tetragonal TiBaO3 / r2SCAN meta-GGA / calculated band gap 2.23 eV; vs experimental value: band gap = 3.25 eV
orthorhombic Fe2ScC2 [Fddd] / r2SCAN meta-GGA / ε_2^inter(0.5 eV) 44 / ε_2^inter(0.75 eV) 26 / ε_2^inter(1 eV) 25 / ε_2^inter(1.25 eV) 26 / ε_2^inter(1.5 eV) 28 / ε_2^inter(2 eV) 18
trigonal SnZrSe2Te2 [P3m1] / r2SCAN+rVV10 / mass density 5.962 g/cm^3 / mean distance to the closest neighbouring atom 2.785 Å / lattice parameter a 3.930 Å / unit cell dimension c 12.97 Å / average distance from the Sn site to its 6 nearest neighbors 2.824 Å
mullite-type Mn2BiO5 / r2SCAN+U / first-neighbor distance r(Mn–O) 1.88 Å / first-neighbor distance r(Bi–O) 2.29 Å